{"compound": "orthorhombic Ga2BN2P", "space_group": "Imm2", "method": "PET-MAD-S 1.6 (machine-learned potential)", "cell volume V [Å³]": 138.7, "number of formula units Z": 2}
{"compound": "monoclinic TaW3", "space_group": "Cm", "method": "r2SCAN", "unit-cell volume (Z = 8) [Å³]": 522.2}
{"compound": "SnWO4", "space_group": "Pnna", "method": "r2SCAN+rVV10", "cell volume [Å³]": 325.0, "number of atoms in the cell": 24}
{"compound": "trigonal CoNi3Ag4Cu8", "space_group": "P3m1", "method": "PBEsol", "unit cell volume (Z = 1) [Å³]": 201.1, "volume per atom [Å³]": 12.57}
{"compound": "trigonal InBNAs", "space_group": "P3m1", "method": "rev-vdW-DF2", "conventional cell volume [Å³]": 64.58, "number of formula units Z": 1, "volume per atom [Å³]": 16.14}
{"compound": "tetragonal NbVIr2", "space_group": "P4/mmm", "method": "r2SCAN", "cell volume V [Å³]": 59.68, "number of formula units Z": 1}
{"compound": "Cu2MnSnTe4", "space_group": "I-42m", "method": "PBEsol", "volume of the unit cell [Å³]": 449.1, "number of formula units Z": 2}
{"compound": "rhombohedral Ba2Mg17", "space_group": "R-3m", "method": "r2SCAN", "conventional cell volume (hexagonal axes, 57 atoms) [Å³]": 1518}
{"compound": "delafossite CuFeO2", "method": "r2SCAN+U", "unit cell volume (hexagonal axes, 12 atoms) [Å³]": 137.5}
{"compound": "arsenopyrite (FeAsS)", "method": "SevenNet-l3i5 (machine-learned potential)", "unit cell volume [Å³]": 173.7, "number of formula units Z": 4}
{"compound": "tetragonal Pb3Mo2O7", "space_group": "I4/mmm", "method": "PBEsol", "unit cell volume (24 atoms) [Å³]": 325.8}
{"compound": "ThCr2Si2-type SrCo2Si2", "method": "PBEsol", "unit cell volume [Å³]": 159.3, "number of formula units Z": 2, "volume per atom [Å³]": 15.93}
{"compound": "HfAg", "space_group": "P4/nmm", "method": "PET-OMAD-S (machine-learned potential)", "unit-cell volume (Z = 2) [Å³]": 75.32}
{"compound": "tetragonal Be2SnPbBi4", "space_group": "I-4", "method": "r2SCAN", "unit cell volume (16 atoms) [Å³]": 504.1, "volume per atom [Å³]": 31.51}
{"compound": "triclinic C8H12S4", "space_group": "P-1", "method": "r2SCAN+D3(BJ)-ATM", "conventional cell volume (24 atoms) [Å³]": 267.0}
{"compound": "tetragonal CoAu", "space_group": "P4/nmm", "method": "PBEsol", "unit cell volume (4 atoms) [Å³]": 55.40}